In the lab, Cs2PtCl6 (Fm-3m) shows a density of 4.197 g/cm³. r2SCAN+rVV10 gives vacancy-ordered double perovskite Cs2PtCl6 (space group Fm-3m) a theoretical density of 4.30 g cm⁻³, an energy relative to the most stable decomposition products of -194 meV atom⁻¹ and an E<sub>coh</sub> of 3.32 eV/atom.
r2SCAN+rVV10 predicts that ZnSiCl (space group P-3m1) has a theoretical density of 3.24 g cm⁻³, an energy relative to the most stable decomposition products of 93 meV atom⁻¹ and an E<sub>coh</sub> of 3.22 eV/atom.
DFT-r2SCAN gives cubic Ca<sub>3</sub>AsN a theoretical density of 3.26 g cm⁻³, an energy relative to the most stable decomposition products of 6 meV atom⁻¹ and an E<sub>coh</sub> of 4.07 eV/atom.
r2SCAN+rVV10 gives Fe5TiNbO12 (space group R3) a theoretical density of 5.02 g cm⁻³ and an E<sub>coh</sub> of 5.88 eV/atom.
DFT-r2SCAN predicts that Os<sub>2</sub>TiSi (space group Fm-3m) has a theoretical density of 14.02 g cm⁻³, an energy relative to the most stable decomposition products of -73 meV atom⁻¹, an E<sub>coh</sub> of 7.10 eV/atom and an electronic DOS g(E<sub>F</sub>) of 0.01 per eV per atom.
r2SCAN+rVV10 gives NaCl-type americium monotelluride a theoretical density of 9.32 g cm⁻³, an E<sub>coh</sub> of 4.27 eV/atom and an electronic DOS g(E<sub>F</sub>) of 0.20 per eV per atom.
In experiments on ZnTiO3 (R-3), the density is 5.16 g/cm³. DFT-r2SCAN gives LiNbO3-type zinc metatitanate a theoretical density of 5.22 g cm⁻³, an energy relative to the most stable decomposition products of 35 meV atom⁻¹ and an E<sub>coh</sub> of 5.56 eV/atom.
r2SCAN+rVV10 predicts that Mn<sub>2</sub>Tl<sub>15</sub>S<sub>3</sub> (space group R-3m) has a theoretical density of 10.23 g cm⁻³, an energy relative to the most stable decomposition products of 32 meV atom⁻¹, an E<sub>coh</sub> of 2.82 eV/atom and an electronic DOS g(E<sub>F</sub>) of 0.41 per eV per atom.
DFT-r2SCAN gives Nb3Te (space group Pm-3n) a theoretical density of 9.22 g cm⁻³, an energy relative to the most stable decomposition products of 28 meV atom⁻¹, an E<sub>coh</sub> of 5.62 eV/atom and an electronic DOS g(E<sub>F</sub>) of 0.51 per eV per atom.
r2SCAN+rVV10 gives Na<sub>4</sub>PbSb<sub>2</sub> (space group R-3m) a theoretical density of 4.53 g cm⁻³, an energy relative to the most stable decomposition products of 4 meV atom⁻¹ and an E<sub>coh</sub> of 2.33 eV/atom.
r2SCAN+rVV10 predicts that RbTi3O5N (space group Immm) has a theoretical density of 3.93 g cm⁻³, an energy relative to the most stable decomposition products of 13 meV atom⁻¹ and an E<sub>coh</sub> of 6.38 eV/atom.
r2SCAN+rVV10 gives (NH<sub>4</sub>)<sub>3</sub>Si<sub>4</sub>H<sub>8</sub>Cl<sub>3</sub> (space group P2) a theoretical density of 1.40 g cm⁻³, an energy relative to the most stable decomposition products of 33 meV atom⁻¹ and an E<sub>coh</sub> of 3.21 eV/atom.
DFT-r2SCAN predicts that MgAlH<sub>5</sub> (space group C222<sub>1</sub>) has a theoretical density of 1.50 g cm⁻³, an energy relative to the most stable decomposition products of 9 meV atom⁻¹ and an E<sub>coh</sub> of 2.57 eV/atom.
r2SCAN+rVV10 gives cesium hexabromoselenate (Cs<sub>2</sub>SeBr<sub>6</sub>) (space group Fm-3m) a theoretical density of 4.49 g cm⁻³, an energy relative to the most stable decomposition products of -103 meV atom⁻¹ and an E<sub>coh</sub> of 2.57 eV/atom.
DFT-r2SCAN gives In2SiS4 (space group I-4) a theoretical density of 3.54 g cm⁻³, an energy relative to the most stable decomposition products of 82 meV atom⁻¹ and an E<sub>coh</sub> of 3.69 eV/atom.
DFT-r2SCAN predicts that LuHfF<sub>7</sub> (space group P2<sub>1</sub>) has a theoretical density of 6.04 g cm⁻³, an energy relative to the most stable decomposition products of 14 meV atom⁻¹ and an E<sub>coh</sub> of 6.08 eV/atom.
DFT-r2SCAN predicts that NaCu<sub>3</sub>O<sub>4</sub> (space group Pm-3n) has a theoretical density of 5.84 g cm⁻³, an E<sub>coh</sub> of 3.94 eV/atom and an electronic DOS g(E<sub>F</sub>) of 0.29 per eV per atom.
DFT-r2SCAN gives LaPdBi (space group P4/nmm) a theoretical density of 9.18 g cm⁻³, an E<sub>coh</sub> of 4.07 eV/atom and an electronic DOS g(E<sub>F</sub>) of 0.364 per eV per atom.
DFT-r2SCAN gives PdPtSi (space group P-62m) a theoretical density of 12.67 g cm⁻³, an E<sub>coh</sub> of 5.55 eV/atom and an electronic DOS g(E<sub>F</sub>) of 0.17 per eV per atom.
DFT-r2SCAN predicts that Ta<sub>12</sub>Re<sub>4</sub>PdSe<sub>2</sub> (space group I4/mmm) has a theoretical density of 15.86 g cm⁻³, an energy relative to the most stable decomposition products of 86 meV atom⁻¹, an E<sub>coh</sub> of 7.47 eV/atom and an electronic DOS g(E<sub>F</sub>) of 0.59 per eV per atom.
DFT-r2SCAN predicts that Cu<sub>4</sub>TiTe<sub>4</sub> (space group R3m) has a theoretical density of 6.38 g cm⁻³, an energy relative to the most stable decomposition products of -7 meV atom⁻¹ and an E<sub>coh</sub> of 3.61 eV/atom.
r2SCAN+rVV10 gives KCoCl<sub>3</sub> (space group C2/c) a theoretical density of 2.51 g cm⁻³ and an E<sub>coh</sub> of 3.38 eV/atom.
DFT-r2SCAN predicts that TiNb<sub>3</sub>S<sub>6</sub> (space group P6<sub>3</sub>22) has a theoretical density of 4.73 g cm⁻³, an energy relative to the most stable decomposition products of -37 meV atom⁻¹, an E<sub>coh</sub> of 5.64 eV/atom and an electronic DOS g(E<sub>F</sub>) of 0.03 per eV per atom.
DFT-r2SCAN gives Cu<sub>3</sub>O<sub>4</sub> (space group Fm-3m) a theoretical density of 4.83 g cm⁻³, an E<sub>coh</sub> of 3.78 eV/atom and an electronic DOS g(E<sub>F</sub>) of 0.30 per eV per atom.
DFT-r2SCAN predicts that BiAuO<sub>2</sub> (space group C2/c) has a theoretical density of 9.51 g cm⁻³ and an E<sub>coh</sub> of 3.62 eV/atom.
r2SCAN+U+rVV10 predicts that Cr2F5 (space group C2/c) has a theoretical density of 3.80 g cm⁻³ and an energy relative to the most stable decomposition products of 20 meV atom⁻¹.
DFT-r2SCAN predicts that CaMgIr4B4 (space group F222) has a theoretical density of 10.21 g cm⁻³, an energy relative to the most stable decomposition products of 6 meV atom⁻¹, an E<sub>coh</sub> of 6.33 eV/atom and an electronic DOS g(E<sub>F</sub>) of 0.13 per eV per atom.
DFT-r2SCAN predicts that tetragonal CsCaTaO₄ (space group I4̄) has a theoretical density of 3.85 g cm⁻³, an energy relative to the most stable decomposition products of 118 meV atom⁻¹ and an E<sub>coh</sub> of 6.04 eV/atom.
In the lab, KCaCl3 (Pnma) shows a density of 2.155 g/cm³ (chlorocalcite, X-ray cell). r2SCAN+rVV10 predicts that orthorhombic perovskite potassium calcium chloride has a theoretical density of 2.21 g cm⁻³, an energy relative to the most stable decomposition products of -13 meV atom⁻¹ and an E<sub>coh</sub> of 4.04 eV/atom.
DFT-PBEsol gives ScPd<sub>3</sub>Ag (space group Cm) a theoretical density of 9.93 g cm⁻³ and an electronic DOS g(E<sub>F</sub>) of 0.64 per eV per atom.
Measurements on ThSi2 (I41/amd) find a density of 7.79 g/cm³ (α, tetragonal, theoretical (X-ray) density). DFT-r2SCAN gives thorium disilicide (ThSi<sub>2</sub>) (space group I4<sub>1</sub>/amd) a theoretical density of 7.77 g cm⁻³, an energy relative to the most stable decomposition products of 14 meV atom⁻¹, an E<sub>coh</sub> of 5.71 eV/atom and an electronic DOS g(E<sub>F</sub>) of 0.68 per eV per atom.
When NbO2F (cubic, Pm-3m) is measured, the density is 4 g/cm³ (298 K). DFT-r2SCAN predicts that NbO2F (space group Cmmm) has a theoretical density of 3.55 g cm⁻³ and an E<sub>coh</sub> of 6.23 eV/atom.